DFT results

Q: What does HSE give for Hg3O in P3121?
A: The calculated energy band gap is 0.59 eV.

Q: What does HSE give for a (11-20) slab of SrPdSb in P-6m2 (9.1 Å thick)?
A: The calculated energy band gap is 0.00 eV.

Q: What does DFT-LDA give for Ca2CoNiN2 in Pmmm?
A: The calculated energy band gap is 0.00 eV.

Task: estimate the HSE result for Cs2RbAsF6 in Fm-3m.
Answer: calculated energy band gap 5.75 eV

Task: estimate the HSE result for B2 CoGa (under biaxial strain of +2% in the (111) plane).
Answer: calculated energy band gap 0.00 eV

Q: What does HSE give for La2Zn3Al in Cm (constrained to the Y2Zn3Al lattice)?
A: The calculated energy band gap is 0.00 eV.

Task: estimate the r²SCAN result for RbTe2O6 in Fd-3m.
Answer: calculated energy band gap 0.00 eV

Task: estimate the r2SCAN0 result for B4NP2As in R3m.
Answer: calculated energy band gap 1.68 eV

Q: What does TASK give for SrMg2As2O8 in R-3?
A: The calculated energy band gap is 5.61 eV.

Q: What does r2SCANh give for SrCaO2 in R-3m (under biaxial strain of -2% in the (0001) plane)?
A: The calculated energy band gap is 4.67 eV.

Task: estimate the GGA-PBEsol result for Sc2InGaN4 in Amm2 (-3.6% uniaxial deformation along [100], cell otherwise fixed).
Answer: calculated energy band gap 1.42 eV

Task: estimate the r²SCAN result for ReVB2 in Amm2.
Answer: calculated energy band gap 0.00 eV

Task: estimate the HSE result for Cu2Fe3PdO8 in R-3m.
Answer: calculated energy band gap 0.69 eV

Q: What does HSE give for TlYFeCl6 in C2?
A: The calculated energy band gap is 3.77 eV.

Q: What does HSE06+D3 give for (CH3NH3)2ZnCl4 in Cmce?
A: The calculated energy band gap is 5.14 eV.

Q: What does r2SCAN+rVV10 give for NiAgZnBi2 in Cm?
A: The calculated energy band gap is 0.00 eV.

Q: What does HSE give for NbSe2IBr in P-1?
A: The calculated energy band gap is 1.79 eV.

Q: What does HSE give for minyulite (KAl2(PO4)2(OH)·4H2O)?
A: The calculated energy band gap is 6.92 eV.

Task: estimate the WC result for Hf4CrFe3 in P4/mmm.
Answer: calculated energy band gap 0.00 eV

Task: estimate the M06 result for 2H-SiC in P63mc.
Answer: calculated energy band gap 4.14 eV
Experimentally, SiC (P63mc) has a band gap of 3.2 eV (2H).

Q: What does HSEsol give for YTaAs in I4/mmm (+2.25% biaxial strain in the (001) plane, other dimensions held)?
A: The calculated energy band gap is 0.00 eV.

Q: What does r2SCAN+rVV10 give for Sr2BiGaSe5 in Cmc21?
A: The calculated energy band gap is 1.30 eV.

Q: What does GGA-PBEsol give for Sr3WS6 in C2/m?
A: The calculated energy band gap is 0.27 eV.

Task: estimate the HSE result for K2NdErSe4 in P2/m (remark: 4f levels left out).
Answer: calculated energy band gap 2.63 eV

Q: What does r²SCAN give for Sr2Cu3O5 in Cmmm (+1.6% [100] uniaxial strain)?
A: The calculated energy band gap is 0.00 eV.

Task: estimate the HSE result for Rb3AgMo2O8 in P-3m1.
Answer: calculated energy band gap 5.01 eV

Q: What does r2SCAN+rVV10 give for PbHoInBr6 in P-31c (remark: 4f levels left out)?
A: The calculated energy band gap is 3.33 eV.

Q: What does HSE give for CuFeSe4 in P21/c?
A: The calculated energy band gap is 0.00 eV.

Task: estimate the r2SCAN+rVV10 result for Y4SiSe2 in Cmcm.
Answer: calculated energy band gap 0.00 eV

Task: estimate the r2SCAN0 result for SrMgF4 in P21.
Answer: calculated energy band gap 10.45 eV

Q: What does r²SCAN give for La2CdIn5 in I4/mmm?
A: The calculated energy band gap is 0.00 eV.

Task: estimate the r²SCAN result for Ti2VC2 in Cmcm.
Answer: calculated energy band gap 0.00 eV